Calculated properties

| Compound | Space group | System | Method | Remark | Result | measured |
|---|---|---|---|---|---|---|
| MgCd₃S₃Se | Cm, no. 8 | - | DFT (PBEsol) | doubtful | mean electronic relative permittivity 5.864; long-wavelength refractive index (mean over directions) 2.422 | - |
| Ca₄Ag | I-42d, no. 122 | - | DFT (r2SCAN) | - | electrons per atom (filled shells, Ag 4d) 9.9; band centre from the Fermi level (filled shells, Ag 4d) -5.28 eV | - |
| LaYIrZn | F-43m | - | DFT (r2SCAN) | - | unscreened plasma energy of free electrons 4.69 eV; lowest plasmon 12.11 eV; sunlight absorbed by an opaque piece 42 %; daylight through a 10 nm film 36 %; mean interband ε2 from 800 to 2500 nm 39 | - |
| Be2B2O5 | C2 | - | DFT (r2SCAN) | - | energy of formation -2.69 eV per atom | - |
| AlB2N3 | Pm | neutral Al vacancy (site 1 of 2), 48-atom cell | DFT (r2SCAN) | doubtful | net spin moment of the cell 1 μB | - |
| Ti2AlC on InP(001) | - | - | DFT (r2SCAN) | - | interface energy -0.32 J/m² | - |
| Sr₈Ga₂Ge | C2/m, no. 12 | - | DFT (r2SCAN) | - | mean Bader charge (Sr) 1.06 e; mean Bader charge (Ga) -2.83 e; mean Bader charge (Ge) -2.82 e | - |
| Mg₂AlVO₆ | R3, no. 146 | - | DFT (r2SCAN) | - | static permittivity 20.8 | - |
| Li₂TaNbO₄ | P-6m2, no. 187 | calculated at 600 K | DFT (r2SCAN) | - | frequency below which heat is carried in 100 nm grains (50%) 179 cm-1; frequency below which heat is carried in 100 nm grains (90%) 307 cm-1 | - |
| Mg₆In₂N | P4/mmm, no. 123 | - | DFT (r2SCAN) | - | energy of formation -0.31 eV per atom | - |
| K2Sn2S5 | C2/c | - | r2SCAN+rVV10 | - | density 3.36 g/cm³; energy above competing phases -25 meV/atom; cohesive energy 3.62 eV/atom | density 3.35 g/cm³ (monoclinic, calculated from the measured cell, X-ray) |
| Rh₇Al | Fm-3m, no. 225 | - | DFT (r2SCAN) | - | states at the Fermi level 0.88 per eV per atom | - |
| ordered Mg₀.₅Zn₀.₅Se | Cm, no. 8 | calculated at 300 K | r2SCAN+rVV10 | - | cubic forces at classical thermal displacements percent of harmonic 22; four phonon percent of heat carrying phonons scattering 15; tunnelling percent of conductivity 1 | - |
| Mg₃PtO₂(BO₃)₂ | C2/m, no. 12 | (11-1) surface plane, terminated by O over 2 O | DFT (r2SCAN) | - | outer atoms move out from slab middle (O) -0.16 Å | - |
| ZrIr₅P | P4/mmm, no. 123 | - | DFT (r2SCAN) | - | resistivity times mean free path along worst axis 13.8 ×10⁻¹⁶ Ω m² | - |
| CsKUS₃ | C2/c, no. 15 | - | r2SCAN+rVV10 shifted to the HSE06 gap | - | theoretical onset above band gap 0.02 eV; onset of direct absorption at 10 per μm 4.38 eV; direct absorption at 589 nm 0.00 per μm; efficiency of an ideal solar cell 0.5 μm thick by direct absorption 10.5 % | - |
| LiScTi2N4 | C2/m | - | hybrid DFT (HSE06) | - | theoretical band gap 0.63 eV | - |
| K₂TeBr₄I₂ | I4/m, no. 87 | biaxial ε∥ = -1.5%, (001) plane | rSCAN | - | theoretical smallest direct gap 2.329 eV | - |
| Ba₂PtSi | Amm2, no. 38 | - | DFT (r2SCAN) | - | states at Fermi level with spin-orbit coupling 0.48 per eV per atom | - |
| trigonal HfS₂(0001) covered by trigonal CaZn₂P₂(0001) | - | - | r2SCAN+rVV10 with HSE06 band edges | - | valence offset (film less substrate) 1.51 eV; conduction offset (film less substrate) 1.16 eV | - |
| Fe₆RhPd | Cmmm, no. 65 | - | r2SCAN with spin–orbit coupling | - | magnetic anisotropy constant 0.60 MJ/m³; magnetic anisotropy energy 0.063 meV per magnetic atom; magnetic anisotropy field 0.69 T; magnetic hardness parameter 0.40; bound on the energy product 819 kJ/m³; spin magnetisation 2.19 T | - |
| MoCoNi3 | Cm | - | DFT (PBEsol) | - | volume 11.2 Å³ per atom | - |
| Na₂MnFeO₄ | P2/m, no. 10 | - | r2SCAN+U | - | distance to the next valence band of its spin 1.48 eV | - |
| Fm-3m NiSi2(111) on R3m MoS2(0001) | - | - | r2SCAN+rVV10 | this method failed a lab check: work of separation | work of separation 0.44 J/m² | - |